DFT results

1. Ra(NH3)2(BH4)2 [Pnc2]: r²SCAN+rVV10 shifted to the HSE06 gap photon energy hν at the 1 per micron onset of direct absorption 6.94 eV, calculated excess of the optical onset over the energy gap 0.05 eV, photon energy hν at the 10 per micron onset of direct absorption 7.83 eV, optical absorption coefficient for vertical transitions at a wavelength of 589 nm 0.00 per μm, ideal solar cell efficiency for a 0.5 μm thick absorber with direct absorption only 0.0 %
2. Zr15VO32 [P1]: r²SCAN+U shifted to the HSE06 gap photon energy hν at the 1 per micron onset of direct absorption 3.37 eV, calculated excess of the optical onset over the energy gap 0.04 eV, photon energy hν at the 10 per micron onset of direct absorption 6.20 eV, optical absorption coefficient for vertical transitions at a wavelength of 589 nm 0.00 per μm, ideal solar cell efficiency for a 0.5 μm thick absorber with direct absorption only 0.6 %
3. KLaSiO4 [Pnma]: r²SCAN shifted to the HSE06 gap photon energy hν at the 1 per micron onset of direct absorption 6.65 eV, calculated excess of the optical onset over the energy gap 0.18 eV, photon energy hν at the 10 per micron onset of direct absorption 6.78 eV, optical absorption coefficient for vertical transitions at a wavelength of 589 nm 0.00 per μm, ideal solar cell efficiency for a 0.5 μm thick absorber with direct absorption only 0.0 %
4. K2Ca4Si8O21 [P-1]: r²SCAN shifted to the HSE06 gap photon energy hν at the 1 per micron onset of direct absorption 6.86 eV, calculated excess of the optical onset over the energy gap 0.47 eV, photon energy hν at the 10 per micron onset of direct absorption 8.33 eV, optical absorption coefficient for vertical transitions at a wavelength of 589 nm 0.00 per μm, ideal solar cell efficiency for a 0.5 μm thick absorber with direct absorption only 0.0 %
5. C24H26CuO4 [P-1]: r²SCAN+rVV10 shifted to the HSE06 gap photon energy hν at the 1 per micron onset of direct absorption 4.45 eV, calculated excess of the optical onset over the energy gap 0.80 eV, photon energy hν at the 10 per micron onset of direct absorption 4.65 eV, optical absorption coefficient for vertical transitions at a wavelength of 589 nm 0.00 per μm, ideal solar cell efficiency for a 0.5 μm thick absorber with direct absorption only 0.0 %
6. KTl2YCl6 [P21/c]: r²SCAN shifted to the HSE06 gap with spin–orbit coupling photon energy hν at the 1 per micron onset of direct absorption 4.91 eV, calculated excess of the optical onset over the energy gap 0.01 eV, photon energy hν at the 10 per micron onset of direct absorption 5.08 eV, optical absorption coefficient for vertical transitions at a wavelength of 589 nm 0.00 per μm, ideal solar cell efficiency for a 0.5 μm thick absorber with direct absorption only 0.0 %
7. CsRb2CuO2 [Pnnm]: r²SCAN+rVV10 shifted to the HSE06 gap photon energy hν at the 1 per micron onset of direct absorption 3.30 eV, calculated excess of the optical onset over the energy gap 0.25 eV, photon energy hν at the 10 per micron onset of direct absorption 4.26 eV, optical absorption coefficient for vertical transitions at a wavelength of 589 nm 0.00 per μm, ideal solar cell efficiency for a 0.5 μm thick absorber with direct absorption only 2.0 %
8. PrGdAg2O4 [P-3m1]: r²SCAN shifted to the HSE06 gap (remark: 4f levels left out) photon energy hν at the 1 per micron onset of direct absorption 4.39 eV, calculated excess of the optical onset over the energy gap 0.50 eV, photon energy hν at the 10 per micron onset of direct absorption 4.46 eV, optical absorption coefficient for vertical transitions at a wavelength of 589 nm 0.00 per μm, ideal solar cell efficiency for a 0.5 μm thick absorber with direct absorption only 0.0 %
9. Co(VO)2(PO4)2 [P21/c]: r²SCAN+U shifted to the HSE06 gap photon energy hν at the 1 per micron onset of direct absorption 3.46 eV, calculated excess of the optical onset over the energy gap 0.09 eV, photon energy hν at the 10 per micron onset of direct absorption 4.68 eV, optical absorption coefficient for vertical transitions at a wavelength of 589 nm 0.00 per μm, ideal solar cell efficiency for a 0.5 μm thick absorber with direct absorption only 1.3 %
10. TlAgSn2Cl6 [P1]: r²SCAN+rVV10 shifted to the HSE06 gap photon energy hν at the 1 per micron onset of direct absorption 3.47 eV, calculated excess of the optical onset over the energy gap 0.04 eV, photon energy hν at the 10 per micron onset of direct absorption 4.06 eV, optical absorption coefficient for vertical transitions at a wavelength of 589 nm 0.00 per μm, ideal solar cell efficiency for a 0.5 μm thick absorber with direct absorption only 1.3 %
11. K2Ag2MgCl6 [R-3m]: r²SCAN+rVV10 shifted to the HSE06 gap photon energy hν at the 1 per micron onset of direct absorption 4.17 eV, calculated excess of the optical onset over the energy gap 0.06 eV, photon energy hν at the 10 per micron onset of direct absorption 5.27 eV, optical absorption coefficient for vertical transitions at a wavelength of 589 nm 0.00 per μm, ideal solar cell efficiency for a 0.5 μm thick absorber with direct absorption only 0.0 %
12. Sr4AlNbO8 [P21/c]: r²SCAN shifted to the HSE06 gap photon energy hν at the 1 per micron onset of direct absorption 4.87 eV, calculated excess of the optical onset over the energy gap 0.26 eV, photon energy hν at the 10 per micron onset of direct absorption 5.26 eV, optical absorption coefficient for vertical transitions at a wavelength of 589 nm 0.00 per μm, ideal solar cell efficiency for a 0.5 μm thick absorber with direct absorption only 0.0 %
13. TiP3O9 [Cc]: r²SCAN+U shifted to the HSE06 gap photon energy hν at the 1 per micron onset of direct absorption 3.27 eV, calculated excess of the optical onset over the energy gap 0.22 eV, photon energy hν at the 10 per micron onset of direct absorption 6.45 eV, optical absorption coefficient for vertical transitions at a wavelength of 589 nm 0.00 per μm, ideal solar cell efficiency for a 0.5 μm thick absorber with direct absorption only 0.9 %
14. Ca3B2N4 [C2/m]: r²SCAN shifted to the HSE06 gap photon energy hν at the 1 per micron onset of direct absorption 4.39 eV, calculated excess of the optical onset over the energy gap 0.48 eV, photon energy hν at the 10 per micron onset of direct absorption 4.81 eV, optical absorption coefficient for vertical transitions at a wavelength of 589 nm 0.00 per μm, ideal solar cell efficiency for a 0.5 μm thick absorber with direct absorption only 0.0 %
15. SrBi2O4 [I41]: r²SCAN shifted to the HSE06 gap photon energy hν at the 1 per micron onset of direct absorption 3.72 eV, calculated excess of the optical onset over the energy gap 0.21 eV, photon energy hν at the 10 per micron onset of direct absorption 3.89 eV, optical absorption coefficient for vertical transitions at a wavelength of 589 nm 0.00 per μm, ideal solar cell efficiency for a 0.5 μm thick absorber with direct absorption only 0.7 %
16. Cd2P2O7·2H2O [P-1]: r²SCAN shifted to the HSE06 gap photon energy hν at the 1 per micron onset of direct absorption 6.09 eV, calculated excess of the optical onset over the energy gap 0.80 eV, photon energy hν at the 10 per micron onset of direct absorption 7.09 eV, optical absorption coefficient for vertical transitions at a wavelength of 589 nm 0.00 per μm, ideal solar cell efficiency for a 0.5 μm thick absorber with direct absorption only 0.0 %
17. Cs3TmY2S6 [C2/m]: r²SCAN+rVV10 shifted to the HSE06 gap (remark: 4f levels left out) photon energy hν at the 1 per micron onset of direct absorption 3.66 eV, calculated excess of the optical onset over the energy gap 0.62 eV, photon energy hν at the 10 per micron onset of direct absorption 3.82 eV, optical absorption coefficient for vertical transitions at a wavelength of 589 nm 0.00 per μm, ideal solar cell efficiency for a 0.5 μm thick absorber with direct absorption only 0.6 %
18. Fr3MgH5 [I4/mcm]: r²SCAN+rVV10 shifted to the HSE06 gap photon energy hν at the 1 per micron onset of direct absorption 3.27 eV, calculated excess of the optical onset over the energy gap 0.14 eV, photon energy hν at the 10 per micron onset of direct absorption 4.51 eV, optical absorption coefficient for vertical transitions at a wavelength of 589 nm 0.00 per μm, ideal solar cell efficiency for a 0.5 μm thick absorber with direct absorption only 2.2 %
19. Rb2Cu2GeCl6 [C2/m]: r²SCAN+rVV10 shifted to the HSE06 gap photon energy hν at the 1 per micron onset of direct absorption 3.09 eV, calculated excess of the optical onset over the energy gap 0.22 eV, photon energy hν at the 10 per micron onset of direct absorption 3.41 eV, optical absorption coefficient for vertical transitions at a wavelength of 589 nm 0.00 per μm, ideal solar cell efficiency for a 0.5 μm thick absorber with direct absorption only 3.3 %
20. LiMg4V3O12 [I-42d]: r²SCAN shifted to the HSE06 gap photon energy hν at the 1 per micron onset of direct absorption 4.98 eV, calculated excess of the optical onset over the energy gap 0.05 eV, photon energy hν at the 10 per micron onset of direct absorption 5.12 eV, optical absorption coefficient for vertical transitions at a wavelength of 589 nm 0.00 per μm, ideal solar cell efficiency for a 0.5 μm thick absorber with direct absorption only 0.0 %
21. K2TlCdF5 [Immm]: r²SCAN shifted to the HSE06 gap photon energy hν at the 1 per micron onset of direct absorption 6.36 eV, calculated excess of the optical onset over the energy gap 0.35 eV, photon energy hν at the 10 per micron onset of direct absorption 6.51 eV, optical absorption coefficient for vertical transitions at a wavelength of 589 nm 0.00 per μm, ideal solar cell efficiency for a 0.5 μm thick absorber with direct absorption only 0.0 %
22. Pb2MgTeO6 [R-3]: r²SCAN shifted to the HSE06 gap photon energy hν at the 1 per micron onset of direct absorption 4.48 eV, calculated excess of the optical onset over the energy gap 0.45 eV, photon energy hν at the 10 per micron onset of direct absorption 4.78 eV, optical absorption coefficient for vertical transitions at a wavelength of 589 nm 0.00 per μm, ideal solar cell efficiency for a 0.5 μm thick absorber with direct absorption only 0.0 %
23. MnIn2Cl2F2 [C2/m]: r²SCAN+U+rVV10 shifted to the HSE06 gap photon energy hν at the 1 per micron onset of direct absorption 3.07 eV, calculated excess of the optical onset over the energy gap 0.33 eV, photon energy hν at the 10 per micron onset of direct absorption 3.21 eV, optical absorption coefficient for vertical transitions at a wavelength of 589 nm 0.00 per μm, ideal solar cell efficiency for a 0.5 μm thick absorber with direct absorption only 3.3 %
24. Ga2TiO5 [P21]: r²SCAN shifted to the HSE06 gap photon energy hν at the 1 per micron onset of direct absorption 5.05 eV, calculated excess of the optical onset over the energy gap 0.21 eV, photon energy hν at the 10 per micron onset of direct absorption 5.32 eV, optical absorption coefficient for vertical transitions at a wavelength of 589 nm 0.00 per μm, ideal solar cell efficiency for a 0.5 μm thick absorber with direct absorption only 0.0 %
25. YbBiCl6 [C2]: r²SCAN+rVV10 shifted to the HSE06 gap photon energy hν at the 1 per micron onset of direct absorption 2.87 eV, calculated excess of the optical onset over the energy gap 0.00 eV, photon energy hν at the 10 per micron onset of direct absorption 2.87 eV, optical absorption coefficient for vertical transitions at a wavelength of 589 nm 0.00 per μm, ideal solar cell efficiency for a 0.5 μm thick absorber with direct absorption only 4.5 %
26. GdMnGe2O7 [Cmme]: r²SCAN+U shifted to the HSE06 gap photon energy hν at the 1 per micron onset of direct absorption 3.81 eV, calculated excess of the optical onset over the energy gap 0.21 eV, photon energy hν at the 10 per micron onset of direct absorption 4.89 eV, optical absorption coefficient for vertical transitions at a wavelength of 589 nm 0.00 per μm, ideal solar cell efficiency for a 0.5 μm thick absorber with direct absorption only 0.2 %
27. C15H16N2OS [P21]: r²SCAN+rVV10 shifted to the HSE06 gap photon energy hν at the 1 per micron onset of direct absorption 4.25 eV, calculated excess of the optical onset over the energy gap 0.01 eV, photon energy hν at the 10 per micron onset of direct absorption 4.30 eV, optical absorption coefficient for vertical transitions at a wavelength of 589 nm 0.00 per μm, ideal solar cell efficiency for a 0.5 μm thick absorber with direct absorption only 0.0 %
28. C8H14O4 [P21/c]: r²SCAN+rVV10 shifted to the HSE06 gap photon energy hν at the 1 per micron onset of direct absorption 5.69 eV, calculated excess of the optical onset over the energy gap 0.72 eV, photon energy hν at the 10 per micron onset of direct absorption 6.36 eV, optical absorption coefficient for vertical transitions at a wavelength of 589 nm 0.00 per μm, ideal solar cell efficiency for a 0.5 μm thick absorber with direct absorption only 0.0 %
29. C10H12N2O6S2 [P21/c]: r²SCAN+rVV10 shifted to the HSE06 gap photon energy hν at the 1 per micron onset of direct absorption 3.59 eV, calculated excess of the optical onset over the energy gap 0.00 eV, photon energy hν at the 10 per micron onset of direct absorption 3.97 eV, optical absorption coefficient for vertical transitions at a wavelength of 589 nm 0.00 per μm, ideal solar cell efficiency for a 0.5 μm thick absorber with direct absorption only 0.9 %
30. Hf2N2S [Immm]: r²SCAN shifted to the HSE06 gap photon energy hν at the 1 per micron onset of direct absorption 3.22 eV, calculated excess of the optical onset over the energy gap 0.02 eV, photon energy hν at the 10 per micron onset of direct absorption 4.15 eV, optical absorption coefficient for vertical transitions at a wavelength of 589 nm 0.00 per μm, ideal solar cell efficiency for a 0.5 μm thick absorber with direct absorption only 2.6 %
31. Na4BaCl6 [Cmcm]: r²SCAN+rVV10 shifted to the HSE06 gap photon energy hν at the 1 per micron onset of direct absorption 6.66 eV, calculated excess of the optical onset over the energy gap 0.33 eV, photon energy hν at the 10 per micron onset of direct absorption 7.13 eV, optical absorption coefficient for vertical transitions at a wavelength of 589 nm 0.00 per μm, ideal solar cell efficiency for a 0.5 μm thick absorber with direct absorption only 0.0 %
32. MgTiO3 [P-1]: r²SCAN shifted to the HSE06 gap photon energy hν at the 1 per micron onset of direct absorption 5.36 eV, calculated excess of the optical onset over the energy gap 0.11 eV, photon energy hν at the 10 per micron onset of direct absorption 5.53 eV, optical absorption coefficient for vertical transitions at a wavelength of 589 nm 0.00 per μm, ideal solar cell efficiency for a 0.5 μm thick absorber with direct absorption only 0.0 %